At the r²SCAN level, MgB$_{16}$N$_{16}$ in R3m shows an atomic volume of 6.1 A^3/atom.